Simulation summary

## SrBi2S4 (space group R-3m)
LDA results
conventional cell volume (hexagonal axes): 527.6 Å³
number of atoms in the cell: 21

## Mg2Ba2As2O (space group I4/mmm)
r²SCAN results
unit cell volume: 330.9 Å³
number of formula units Z: 2

## BaSrMgAs2 (space group Cmc21)
r²SCAN+D3(BJ)-ATM results
unit cell volume: 601.8 Å³
number of atoms in the cell: 20

## rock salt holmium antimonide
GGA-PBEsol results
conventional cell volume: 230.1 Å³
number of formula units Z: 4
volume per atom: 28.77 Å³